First-principles data

HSE06 gives the point defect As_Sb (site 3 of 4) in Ga4HgSb4Te (No. 160) (on 1 of 16 sublattice sites) (remark: doubtful: it includes the strain energy of another functional's geometry) a substitution energy of -0.15 eV.

r²SCAN predicts that V2WPt5 (Pbam) has a formation energy of -0.46 eV/atom.

r2SCAN+rVV10 gives SrZrBi2 (R-3m) an interband ε2 (3 eV) of 10 and an interband ε2 (5 eV) of 8.7.

r²SCAN gives a Cr3O6Ru(10-1) slab (No. 5) a surface ionization energy of 4.77 eV.

r²SCAN gives AsBaO6Rh (No. 149) a vibrational free energy (50 K) of 70 meV/atom, a vibrational free energy (100 K) of 68 meV/atom, a vibrational free energy (200 K) of 58 meV/atom, a vibrational free energy (298 K) of 41 meV/atom, a vibrational free energy (600 K) of -45 meV/atom and a vibrational free energy (1000 K) of -214 meV/atom.

r2SCAN and r2SCAN+rVV10 gives La4N2Te3 (No. 62) an electronic permittivity of 7.96, an ionic permittivity of 11.9, a refractive index of 2.82, a birefringence of 0.105, a reflectance below the gap of 0.227 and an electronic polarisability of 42.9 Å³ per formula unit.

r²SCAN predicts that Mg2CuAu4Sn (R-3m) has a field gradient Vzz (Mg) of 0.53 ×10²¹ V/m², a field gradient's asymmetry (Mg) of 0.00, a quadrupole coupling size (Mg) of 2.57 MHz, a highest NQR line (Mg) of 0.771 MHz, a field gradient Vzz (Cu) of -0.74 ×10²¹ V/m² and a field gradient's asymmetry (Cu) of 0.00.

r2SCAN+rVV10 gives C7H9NO4S (No. 2) a shear modulus of 10.4 GPa, a Young's modulus of 26.6 GPa, a Poisson ratio of 0.28, a density of 1.76 g/cm³, a hydrostatic bulk modulus of 18.5 GPa and a universal anisotropy index of 1.6.

r²SCAN gives Ru2Si/Si(110), with interfacial Y an interface energy of -0.76 J/m².

BLYP predicts that CrMn2Ta2Ti (No. 12) (in the unit cell of Ta2CrMn2Co) has a calculated band gap of 0.00 eV.

HSE06 predicts that TlGaCl4 (Pnma) has a calculated least direct gap of 5.43 eV, a calculated band gap with spin-orbit coupling of 5.18 eV and a calculated least direct gap with spin-orbit coupling of 5.18 eV.

r2SCAN+rVV10 gives InSnAlOx glass (In:Sn:Al = 43:32:25) (remark: a learned potential made the glass) a density of 6.04 g/cm³.